First-principles data

When monoclinic magnesium ruthenium germanide Mg2RuGe2 in C2/m, No. 12 is calculated with DFT-r2SCAN, the plasma frequency is 3.42 eV, the rms Fermi velocity is 4.45 ×10⁵ m/s, the resistivity times mean free path is 19.8 ×10⁻¹⁶ Ω m², the lowest plasma frequency is 2.90 eV, the highest plasma frequency is 3.89 eV and the resistivity times mean free path along best axis is 15.3 ×10⁻¹⁶ Ω m². When orthorhombic ruthenium iridium oxide Ru3IrO8 in Immm, No. 71 is calculated with DFT-r2SCAN, the mean Bader basin volume (Ru) is 10.8 Å³, the mean Bader basin volume (Ir) is 11.9 Å³ and the mean Bader basin volume (O) is 10.2 Å³. When monoclinic C15H14BrN2O3V in Pc, No. 7 is calculated with r2SCAN+rVV10, the mean electron mass is 31.00 electron masses. When monoclinic lithium tin bromide Li2SnBr4 in C2/m, No. 12 is calculated with DFT-HSE06, the calculated band gap is 3.04 eV.